Simulation summary

We ran r²SCAN on the Ta-Ir-Sn compound TaIr<sub>4</sub>Sn [I4/mmm, #139] and found that its density is 16.81 g/cm³, its cohesive energy is 7.02 eV/atom and its states at Fermi level is 0.427 per eV per atom.
When Sc<sub>2</sub>Tc<sub>3</sub>Si (scandium technetium silicide) [P6<sub>3</sub>/mmc, #194] is calculated with r²SCAN, the density is 6.98 g/cm³, the cohesive energy is 5.77 eV/atom and the states at Fermi level is 0.60 per eV per atom.
When the Sr-In-Al compound Sr<sub>2</sub>In<sub>5</sub>Al<sub>3</sub> [P-4m2, #115] is calculated with r²SCAN, the density is 5.23 g/cm³.
We ran r²SCAN+rVV10 on amorphous Ge45Sb16Te39 (remark: a learned potential made the glass) and found that its density is 5.586 g/cm³, its Young's modulus is 32.137 GPa, its mean coordination is 3.110, its mean bond length is 2.682 Å and its formation energy is 0.084 eV/atom.
When amorphous Si<sub>0.57</sub>Al<sub>0.43</sub>O<sub>0.97</sub>N<sub>0.54</sub> is calculated with a learned potential, the density is 2.799 g/cm³, the number density is 83.486 atoms/nm³ and the mean coordination of the cations is 4.122.
We ran r²SCAN on GeHgNa2O4 [C2/c, monoclinic] and found that its density is 5.45 g/cm³, its energy above competing phases is 95 meV/atom and its cohesive energy is 3.70 eV/atom.
We ran r²SCAN on LiBa4OsO4(BO3)2 [I-42m] and found that its density is 6.09 g/cm³, its energy above competing phases is 63 meV/atom and its cohesive energy is 5.86 eV/atom.
When Cu3Ru4O12 [Im-3] is calculated with r²SCAN+U, the density is 6.56 g/cm³, the energy above competing phases is 2 meV/atom and the states at Fermi level is 0.25 per eV per atom.
We ran r²SCAN on MgGa<sub>2</sub>Ge<sub>2</sub> (magnesium gallium germanide) [I4/mmm, #139] and found that its density is 5.067 g/cm³, its mean distance to the nearest neighbour is 2.676 Å, its lattice constant a is 4.429 Å, its lattice constant c is 10.33 Å and its mean distance from the Ge site to its 8 nearest neighbours is 2.870 Å.
We ran r²SCAN on perovskite MgGeO3 [Pnma] and found that its density is 5.25 g/cm³, its energy above competing phases is 100 meV/atom and its cohesive energy is 5.07 eV/atom. In the lab, MgGeO3 (ilmenite, R-3) shows a density of 4.97 g/cm³.
When Zr<sub>76</sub>Cu<sub>24</sub> glass is calculated with r²SCAN (remark: a learned potential made the glass), the density is 6.87 g/cm³.
When lutetium polonide [Fm-3m, #225] is calculated with r²SCAN+rVV10 (remark: elastically unstable), the density is 10.8 g/cm³.
When amorphous HfO<sub>2</sub>-ZrO<sub>2</sub>-La<sub>2</sub>O<sub>3</sub>-Nb<sub>2</sub>O<sub>5</sub> (36.2 mol% ZrO<sub>2</sub>, 13.1 mol% La<sub>2</sub>O<sub>3</sub> and 11.9 mol% Nb<sub>2</sub>O<sub>5</sub>, balance HfO<sub>2</sub>) is calculated with r²SCAN+rVV10 (remark: a learned potential made the glass), the density is 6.58 g/cm³.
When amorphous Al<sub>2</sub>O<sub>3</sub>-Li<sub>2</sub>O-SiO<sub>2</sub> (31.8 mol% Li<sub>2</sub>O and 13.1 mol% SiO<sub>2</sub>, balance Al<sub>2</sub>O<sub>3</sub>) is calculated with r²SCAN+rVV10 (remark: a learned potential made the glass), the density is 2.63 g/cm³.
When perovskite KTO (+1% biaxial strain in the (110) plane) is calculated with HSE06, the density is 6.925 g/cm³, the mean distance to the nearest neighbour is 2.162 Å, the shortest distance from Ta to its first shell of neighbours is 1.998 Å, the longest distance from Ta to its first shell of neighbours is 2.014 Å and the strain normal to the (110) plane is -0.644 %. In the lab, unstrained KTaO3 (cubic perovskite, Pm-3m) shows a density of 7.012 g/cm³.
We ran HSE06+D3 on PN<sub>2</sub>F<sub>5</sub> [Immm, #71] and found that its density is 2.144 g/cm³, its mean distance to the nearest neighbour is 1.473 Å, its lattice constant a is 3.558 Å and its mean distance from the P site to its 6 nearest neighbours is 1.633 Å.